Crystal, Space group, Method, Paramagnetic Curie temperature θ_p [K]
GdIrBr6, C2, r2SCAN+rVV10, -0.33
Cs3 F7 Os1, #127, DFT-r2SCAN, -0.53
CoSO4·4H2O, P21/c, r2SCAN+U+rVV10, -0.67
K1 Mn1 O8 W2, #12, r2SCAN+U, -18
NaFe2Mo2O8(OH)·H2O, #8, r2SCAN+U, -23
Ag2 Pd1 Y8, #12, DFT-r2SCAN, 98
F2 O6 Pd1 S2, #147, r2SCAN+rVV10, 6.6
As1 Co1 O6 Sb1, #163, r2SCAN+U, -25